tetragonal calcium nickel palladium antimonide (Ca2NiPd3Sb4) [P-4m2] / r²SCAN / states at the Fermi level: 0.46 per eV per atom
tetragonal MgAu3Al2 intermetallic [P4/mmm] / r²SCAN / plasma frequency: 8.05 eV / rms Fermi velocity: 12.6 ×10⁵ m/s / resistivity times mean free path: 9.93 ×10⁻¹⁶ Ω m² / lowest plasma frequency: 7.50 eV / highest plasma frequency: 8.32 eV / resistivity times mean free path along best axis: 9.39 ×10⁻¹⁶ Ω m²
hexagonal LaRhPtIn intermetallic [P-6m2] / r²SCAN / field gradient Vzz (Rh): -0.99 ×10²¹ V/m² / field gradient's asymmetry (Rh): 0.00 / field gradient Vzz (In): 15.8 ×10²¹ V/m² / field gradient's asymmetry (In): 0.00 / quadrupole coupling size (In): 295 MHz / highest NQR line (In): 49.2 MHz
orthorhombic strontium lanthanum gold selenide (SrLaAuSe3) [Cmcm] / r²SCAN+rVV10 / electrons per atom (filled shells, La 5d): 1.9 / electrons per atom (filled shells, La 4f): 0.2 / band centre from the valence band top (filled shells, La 4f): -1.27 eV / electrons per atom (filled shells, Au 5d): 9.6 / band centre from the valence band top (filled shells, Au 5d): -3.71 eV / electrons per atom (filled shells, Se 4p): 4.9
tetragonal PdCuGa4 intermetallic [P4/mmm] / GGA-PBEsol / lowest optical phonon at the zone centre (negative if imaginary): 81.43 cm⁻¹ / resistivity from phonons at 300 K (in the basal plane): 9.364 μΩ cm / resistivity from phonons at 300 K (along c): 10.86 μΩ cm / electron-phonon coupling constant λ: 0.513 / electrons' mean free path at 300 K: 9.581 nm
MgCrO4 [Cmcm], interstitial O / r²SCAN with HSE06 band edges / transition level above valence band (+1/0): 1.21 eV / transition level below conduction band (+1/0): 2.58 eV
monoclinic CdGa2Se2S2 [C2] / HSE / calculated least direct gap: 2.79 eV / calculated band gap with spin-orbit coupling: 2.73 eV [lab value: CdGa2Se2S2 (phase not stated): band gap 2.67 eV (300 K, direct, absorption)]
tetragonal TiRh5Zn2 intermetallic [I4/mmm], (100) surface, 7.8 Å thin film / r²SCAN / work function: 4.78 eV
ZnSc2S4 [Fd-3m] / r²SCAN / vibrational free energy (50 K): 41 meV/atom / vibrational free energy (100 K): 39 meV/atom / vibrational free energy (200 K): 25 meV/atom / vibrational free energy (298 K): 2 meV/atom / vibrational free energy (600 K): -110 meV/atom / vibrational free energy (1000 K): -318 meV/atom
orthorhombic lithium calcium silicide (LiCa2Si3) [Pnnm] / r²SCAN / bulk modulus: 52 GPa
tetragonal YPt2Ga2 intermetallic [P4/nmm] / r²SCAN / shear modulus: 27.0 GPa / Young's modulus: 76.3 GPa / Poisson ratio: 0.41 / density: 11.3 g/cm³ / hydrostatic bulk modulus: 144 GPa / universal anisotropy index: 5.8
orthorhombic CaLaRhPd intermetallic [Amm2] / r²SCAN / volume: 23.4 Å³/atom
Ba3NBr3 [C2/m] / r²SCAN+rVV10 / electron density of states mass: 0.40 m_e / effective density of conduction states at 300 K: 6.3e+18 per cm³ / distance to the next conduction band: 0.91 eV / hole mass: 6.7 m_e / hole density of states mass: 5.5 m_e / effective density of valence states at 300 K: 3.3e+20 per cm³
GaAsSe [R-3m] / r²SCAN+rVV10 / bulk modulus: 30 GPa
orthorhombic nickel ruthenium tantalum telluride (NiRuTaTe2) [Pnma], (001) surface, spin-paired calculation / r²SCAN+rVV10 / surface energy: 0.23 J/m2
monoclinic Ca6AsP2I3 [C2/m] / r²SCAN+rVV10 / formation energy: -1.65 eV/atom
amorphous C53H47 (1.947 g/cc) / r²SCAN+rVV10 (remark: a learned potential made the glass; the glass is under strong stress) / Cahill-Pohl minimum thermal conductivity at 300 K: 2.0 W/(m K) / Cahill-Pohl minimum thermal conductivity at high temperature: 3.7 W/(m K) / longitudinal speed of sound: 10.5 km/s / transverse speed of sound: 5.56 km/s
amorphous Si0.63La0.37O0.56N0.84 / r²SCAN+rVV10 (remark: a learned potential made the glass; this method failed its lab check; its conductivities tend to be low) / Allen-Feldman thermal conductivity (100 K): 0.334 W/(m K) / Allen-Feldman thermal conductivity (150 K): 0.480 W/(m K) / Allen-Feldman thermal conductivity (200 K): 0.590 W/(m K) / Allen-Feldman thermal conductivity (250 K): 0.671 W/(m K) / Allen-Feldman thermal conductivity (400 K): 0.812 W/(m K) / Allen-Feldman thermal conductivity (500 K): 0.860 W/(m K)
MgIn8 intermetallic, (001)-oriented film, around 10 angstroms thick, outermost indium swapped out for cadmium / GAM / work function: 4.02 eV
Tl3Sc2PuTe6 [C2/m] / r²SCAN+rVV10 / calculated least direct gap: 0.48 eV / calculated band gap with spin-orbit coupling: 0.37 eV
triclinic yttrium palladium bromide (Y6PdBr10) [P-1], Se_Br, 2i site at (0.45, 0.82, 0.09), under the growth conditions most favorable for the defect / r²SCAN+rVV10 with HSE06 band edges (remark: further charges may be stable) / formation energy with Fermi level at valence band top (charge -1): 0.54 eV
monoclinic Li5Si2As4 [C2/m] / r²SCAN / plasma frequency: 2.91 eV / rms Fermi velocity: 9.51 ×10⁵ m/s / resistivity times mean free path: 55.1 ×10⁻¹⁶ Ω m² / lowest plasma frequency: 0.15 eV / highest plasma frequency: 5.02 eV / resistivity times mean free path along best axis: 18.5 ×10⁻¹⁶ Ω m²
ordered Hf0.5Zr0.5O2 [Pc], V_O–V_Zr, long-range-ordered alloy / HSE (remark: the host may rearrange around v_O–v_Zr(+1); the host may rearrange around v_O–v_Zr(0)) / transition level above valence band (+1/0): 1.35 eV / transition level below conduction band (+1/0): 4.23 eV
AcMg2Pt [Cmcm] / r²SCAN / resistivity times mean free path along worst axis: 42.7 ×10⁻¹⁶ Ω m²
orthorhombic PdP2O6 [Pmna], holes in the valence band / r²SCAN + spin-orbit coupling (remark: The holes are so heavy that they may hop rather than move in bands, which the calculation assumes) / Seebeck coefficient at 600 K (doping 1e+18 per cm³): 826 μV/K / Seebeck coefficient at 600 K (doping 1e+19 per cm³): 628 μV/K / Seebeck coefficient at 600 K (doping 1e+20 per cm³): 429 μV/K / Seebeck coefficient at 600 K (doping 1e+21 per cm³): 229 μV/K
MgAu6Ga [P4/mmm] / r²SCAN / interband ε2 (0.5 eV): 106 / interband ε2 (0.75 eV): 37 / interband ε2 (1 eV): 18 / interband ε2 (1.25 eV): 9.9 / interband ε2 (1.5 eV): 7.4 / interband ε2 (2 eV): 9.6
triclinic Cu2ZnGeTeSe3 [P1] / WC (remark: doubtful: it includes the strain energy of another functional's geometry) / energy of mixing from Cu2ZnGeTe4 and Cu2ZnGeSe4 in the I-4 structure: 9.932 meV/atom
FeAl [Pm-3m] / PBE+D3 / formation energy: -0.37 eV/atom [lab value: formation enthalpy -51.04 kJ/mol (298 K)]
monoclinic W2Ga3Al4 intermetallic [C2/m] / r²SCAN / interband ε2 (0.5 eV): 22 / interband ε2 (0.75 eV): 20 / interband ε2 (1 eV): 20 / interband ε2 (1.25 eV): 20 / interband ε2 (1.5 eV): 21 / interband ε2 (2 eV): 20
monoclinic Ag3UBr2Cl6 [C2/m] / r²SCAN+U shifted to the HSE06 gap / calculated onset above band gap: 0.09 eV / onset of direct absorption at 10 per μm: 2.99 eV / direct absorption at 589 nm: 7.9 per μm / efficiency of an ideal solar cell 0.5 μm thick by direct absorption: 22.4 %
Sr3Ga4O9 [P-1], Tb on Sr's site, site 2i at 0.06 0.05 0.19, in the growth that favours it most / r²SCAN with HSE06 band edges (remark: further charges may be stable) / formation energy with Fermi level in mid gap: -0.62 eV
orthorhombic YCoIn2 intermetallic [Cmcm] / r²SCAN / electrons per atom (filled shells, In 5p): 2.3 / band centre from the Fermi level (filled shells, In 5p): -2.76 eV